{"compound": "Pt2YBa", "space_group": "P4/mmm, No. 123", "method": "PET-MAD-S 1.6 (machine-learned potential)", "C44 [GPa]": 18.68, "Hill-averaged Poisson ratio": 0.330, "polycrystalline longitudinal sound velocity [km s⁻¹]": 3.130, "transverse acoustic velocity vT in polycrystalline form [km s⁻¹]": 1.577, "elastic-constant Debye temperature TD [K]": 181.1}
{"compound": "YAuAgAl", "space_group": "F-43m", "method": "PBEsol", "C44 [GPa]": 12.39, "Hill-averaged Poisson ratio": 0.438, "polycrystalline longitudinal sound velocity [km s⁻¹]": 3.671, "transverse acoustic velocity vT in polycrystalline form [km s⁻¹]": 1.219, "elastic-constant Debye temperature TD [K]": 154.7}
{"compound": "PSeBr", "space_group": "R3m", "method": "PET-OMat-S+D3(BJ) (machine-learned potential)", "C44 [GPa]": 6.71, "Hill-averaged Poisson ratio": 0.266}
{"compound": "ZrHf3Se4H8", "space_group": "R3m, No. 160", "method": "PBEsol", "C44 [GPa]": 55.44, "max. Γ phonon freq. (computed cell) [cm-1]": 1408, "mixing energy relative to HfSeH2 and ZrSeH2 in the R3m structure [meV per atom]": -0.511, "Hill-averaged Poisson ratio": 0.228, "polycrystalline longitudinal sound velocity [km s⁻¹]": 5.038, "transverse acoustic velocity vT in polycrystalline form [km s⁻¹]": 2.992}